W2MoS6 (P3m1, trigonal) by r2SCAN+rVV10 (remark: has imaginary modes) -> most imaginary phonon frequency -11 cm-1, highest phonon frequency 473 cm-1
Bi2O3 (R-3c, rhombohedral) by DFT-r2SCAN (remark: has imaginary modes) -> most imaginary phonon frequency -14 cm-1, highest phonon frequency 538 cm-1
Fe2P-type Pt2Ge by DFT-r2SCAN (remark: has imaginary modes) -> most imaginary phonon frequency -24 cm-1, highest phonon frequency 262 cm-1
AgCu3S2 (Ibam, orthorhombic) by DFT-r2SCAN (remark: has imaginary modes) -> most imaginary phonon frequency -33 cm-1, highest phonon frequency 431 cm-1